DFT results

| formula | space group | functional | result |
|---|---|---|---|
| LaV₂CoIr | No. 63 | BEEF-vdW | unit cell volume (Z = 4) 360.2 Å³ |
| BeCN2 | I-4m2 | r2SCAN meta-GGA | unit cell volume 75.81 Å³; number of atoms in the cell 8 |
| Ca₄ScGaAl₂O₁₀ | No. 14 | HSE06 hybrid DFT | unit cell volume (Z = 2) 441.4 Å³ |
| Ni3Sn | P63/mmc | DFT-LDA | unit cell volume (8 atoms) 96.48 Å³ |